Computed values

Compound	Symmetry	Functional	n(U 6d) per atom summed over filled states	U 6d-band center vs. VBM (occupied states) [eV]	n(U 5f) per atom summed over filled states	U 5f-band center vs. VBM (occupied states) [eV]	n(Ti 3d) per atom summed over filled states	Ti 3d-band center vs. VBM (occupied states) [eV]
NaUTiO5	C2/c	r²SCAN+U	1.6	-3.98	2.5	-1.63	2.0	-3.54